Simulation summary

Calculations on hexagonal Re3CdGe2 [P6/mmm, hexagonal] with HSE06 hybrid DFT yield a conventional cell volume of 106.5 Å³ and a number of atoms in the cell of 6. Calculations on triclinic Ba3Zn3N4 [P-1, triclinic] with r2SCAN meta-GGA yield a volume of the conventional unit cell (Z = 1) of 208.0 Å³. With r2SCAN meta-GGA, we obtain for YCu2GeSi [I4mm] a conventional cell volume of 161.2 Å³ and a number of atoms in the cell of 10. With BLYP, we obtain for rhombohedral Ba8InN4 [R-3m, rhombohedral] a unit cell volume (hexagonal axes, Z = 3) of 1448 Å³. Calculations on hexagonal LaTiGe3 [P6_3/mmc, hexagonal] with MACE-MPA-0 (machine-learned potential) yield a unit cell volume of 206.9 Å³ and a number of formula units Z of 2. With MACE-MPA-0 (machine-learned potential), we obtain for monoclinic NiAu2 [C2/m, monoclinic] a volume of the conventional unit cell (Z = 4) of 188.3 Å³. Calculations on orthorhombic C4H3N3O [Pna2_1, orthorhombic] with r2SCAN+rVV10 yield a unit cell volume (44 atoms) of 432.1 Å³. With r2SCAN+rVV10, we obtain for monoclinic KAs2Te [C2/m, monoclinic] a unit cell volume of 1020 Å³, a number of formula units Z of 8 and a volume per atom of 31.86 Å³. With DFT-LDA, we obtain for rhombohedral RuPdSi4 [R-3m, rhombohedral] a cell volume V (hexagonal axes, Z = 3) of 271.8 Å³. With r2SCAN+U+rVV10, we obtain for orthorhombic WSCl2 [Cmcm, orthorhombic] a cell volume (16 atoms) of 387.8 Å³. With PET-OMat-S (machine-learned potential), we obtain for trigonal In6P4AsSb [P3m1, trigonal] a unit cell volume (Z = 1) of 342.3 Å³. With r2SCAN meta-GGA, we obtain for HfNb2C2 [R-3m] a unit-cell volume (hexagonal axes, Z = 3) of 201.9 Å³.